Simulation summary

[r2SCAN+U+rVV10] C22H34CoN2O20Zn (space group P-1): magnetic polarization J = 0.050 T
[r2SCAN+U] TlMgUBr6 (space group P-31c): magnetic polarization J = 0.11 T
[r2SCAN meta-GGA] Sr4Hf3IrO12 (space group P-1): magnetic polarization J = 0.044 T, spin polarisation at the Fermi level = -100 %
[r2SCAN+U] lanthanum uranium oxide La2U2O7 (space group Fd-3m): magnetic polarization J = 0.26 T
[r2SCAN meta-GGA] Ba2RhZrO6 (space group Fm-3m): magnetic polarization J = 0.085 T, spin polarisation at the Fermi level = -100 %
[r2SCAN meta-GGA] ScZr2NiCu2In3 (space group Amm2): magnetic polarization J = 0.029 T, spin polarisation at the Fermi level = -22 %
[r2SCAN meta-GGA] intermetallic ZrNi6Al6 (space group Immm): magnetic polarization J = 0.047 T, spin polarisation at the Fermi level = 25 %
[r2SCAN meta-GGA] AgCd3(CO3)4 (space group C2): magnetic polarization J = 0.049 T, spin polarisation at the Fermi level = -94 %